| crystal | space group | method | unit cell volume [Å³] | number of formula units Z |
|---|---|---|---|---|
| GaAl3Sb2As2 | No. 38 | r²SCAN | 416.0 | 2 |